* CsRbNa₄Cu₂S₄ in Cmmm: LDA conventional cell volume 615.6 Å³, number of formula units Z 2
* YNiNbO₅ in P1̄: r2SCAN+U conventional cell volume (64 atoms) 759.7 Å³
* TlScO₂ in R3̄m: r2SCAN+rVV10 conventional cell volume (hexagonal axes, Z = 3) 172.8 Å³
* MnFe₂PdB₂ in Cmm2: PBEsol conventional cell volume (24 atoms) 227.8 Å³
* BiSb₃Se₂Te₄ in R3m: rVV10 conventional cell volume (hexagonal axes, Z = 3) 979.0 Å³
* zincblende HgSe in F4̄3m: PBEsol conventional cell volume 232.1 Å³, number of atoms in the cell 8
* CaCd₃C₄O₁₂ in P1̄: MACE-MPA-0 (machine-learned potential) conventional cell volume (20 atoms) 250.7 Å³
* Ti₃Co₄Ge₄ in Immm: r²SCAN conventional cell volume 296.9 Å³, number of formula units Z 2